DFT results

crystal	symmetry	theory	remark	result
CaCo₂Zn₂	I4/mmm	DFT (r2SCAN)	-	total spin moment 0.00 μB per formula unit
CoAuIn2	Cmmm	DFT (PBEsol)	doubtful; another spin order may be lower	magnetic moment 0.91 μB/formula unit
Cs2AgBiF6	Fm-3m	optB86b-vdW	-	magnetic moment 0.00 μB per formula unit
KFeAs₂O₇	P1̄	r2SCAN+U	-	magnetic moment 0.00 μB per formula unit
TlAsF₆	R3̄	DFT (r2SCAN)	-	total spin moment 0.00 μB per formula unit
MnGeO3	Cmcm	vdW-DF-cx	not the ground state	total spin moment per formula unit 5.0 μB
Fe₃Br₈	C2/m	r2SCAN+U+rVV10	-	magnetic moment 0.00 μB per formula unit
AuCoPd2As2	P-4m2	HISS	another spin order may be lower	total magnetic moment 2.44 μB per formula unit
LiBeAs	Pnma	hybrid DFT (HSE06)	-	net magnetic moment 0.00 μB per formula unit
Ni₂TiS₃	P2₁/m	r2SCAN+rVV10	-	magnetic moment 0.00 μB/formula unit
NiTeO₄	P2₁/c	r2SCAN+rVV10	-	magnetic moment per formula unit 0.00 μB
orthorhombic CoTe₂	Pnnm	r2SCAN+rVV10	-	total magnetic moment 1.00 μB per formula unit
Ta2Cr3CN4	P3m1	DFT (PBEsol)	-	M_tot per f.u. 0.43 μ_B
YB	Cmcm	DFT (r2SCAN)	the magnetic order is undecided	total magnetic moment 0.2 μB/formula unit
ScPS₄	C2/m	r2SCAN+rVV10	-	total spin moment 0.00 μB per formula unit
CaCdO₂	Pnma	hybrid DFT (HSE06)	-	total magnetic moment 0.00 μB per formula unit
BiScSe3	P21/m	r2SCAN+rVV10	-	net magnetic moment 0.00 μB per formula unit
AuMoN	P4/nmm	DFT (r2SCAN)	-	total spin moment per formula unit 0.00 μB
inverse Heusler Fe₂CuAl	-	DFT (r2SCAN)	-	magnetic moment 5.02 μB per formula unit
LaSnSbO₆	P312	hybrid DFT (HSE06)	-	total magnetic moment per formula unit 0.00 μB
Sr₂FeO₃Cl	P4/nmm	DFT (r2SCAN)	-	magnetic moment 0.00 μB per formula unit
CsAuSb	P63/mmc	DFT (r2SCAN)	-	magnetic moment 0.23 μB/formula unit
Cu₂CoSnS₄	I4̄2m	rev-vdW-DF2	in its own antiferromagnetic order	magnetic moment per formula unit 0.00 μB
In18O19	Imm2	r2SCANh	-	total spin moment 0.00 μB per formula unit
Ba₂NF	I4₁/amd	r2SCAN+rVV10	-	total magnetic moment 0.00 μB per formula unit
Nb₄WSe₁₀	R3m	r2SCAN+rVV10	the magnetic order is undecided	magnetic moment 3.52 μB/formula unit
double perovskite Ca₂FeSbO₆	-	r2SCAN+U	-	magnetic moment 0.00 μB/formula unit
NdHf₃F₁₅	R3m	DFT (r2SCAN)	4f moments left out	total magnetic moment 0.00 μB/formula unit
Ni₃Pt₄	I4/mmm	DFT (r2SCAN)	-	magnetic moment per formula unit 3.78 μB
Fe3Pd4	C2/m	DFT (PBEsol)	-	net magnetic moment 9.95 μB per formula unit
M-type hexaferrite BaFe₁₂O₁₉	-	DFT (PBEsol)	-	magnetic moment 16.35 μB per formula unit
Zr3P6O17F8	P21/m	r2SCAN+rVV10	-	magnetic moment 0.00 μB/formula unit